DFT results

Cu₂Al₂Te₃S in C2 by DFT-r2SCAN → unit-cell volume (16 atoms) 397.6 Å³
Al₃P₂As in C222 by DFT-PBEsol → unit-cell volume (Z = 4) 509.9 Å³
SrLa₂Hg₃ in P4/mmm by DFT-r2SCAN → unit-cell volume 181.6 Å³, number of atoms in the cell 6
auricupride (AuCu₃) by PW91 → unit-cell volume 54.02 Å³, number of formula units Z 1
FePSe in P2₁/c by DFT-PBEsol → unit-cell volume (12 atoms) 169.7 Å³
Cu6Ge in R-3m by PET-MAD-S 1.6 (machine-learned potential) → unit-cell volume (hexagonal axes) 251.6 Å³, number of formula units Z 3
Y₂Sb in I4/mmm by SevenNet-0 (machine-learned potential) → unit-cell volume 341.3 Å³, number of atoms in the cell 12
CdZn₄STe₄ in I-4 by DFT-PBEsol → unit-cell volume (20 atoms) 539.0 Å³
V₂TcOs in Fm-3m by DFT-r2SCAN → unit-cell volume 217.3 Å³, number of atoms in the cell 16
CoCu in P3m1 by DFT-PBEsol → unit-cell volume 43.41 Å³, number of atoms in the cell 4
PZT 50/50 (Pb₂ZrTiO₆) in Pmm2 by DFT-PBE → unit-cell volume 143.4 Å³, number of atoms in the cell 10
AgBGeO4 in I-4 by DFT-r2SCAN → unit-cell volume 163.0 Å³, number of formula units Z 2
ZnPd₃ in P6₃/mmc by SevenNet-l3i5 (machine-learned potential) → unit-cell volume 121.2 Å³, number of formula units Z 2
MgCdScGa₃O₈ in R3m by DFT-PBEsol → unit-cell volume (hexagonal axes) 477.6 Å³, number of formula units Z 3
ZnCSe₃ in R-3c by MACE-MPA-0 (machine-learned potential) → unit-cell volume (hexagonal axes, Z = 6) 648.5 Å³
V₂W in Fmmm by SevenNet-0 (machine-learned potential) → unit-cell volume 171.0 Å³, number of formula units Z 4, volume per atom 14.25 Å³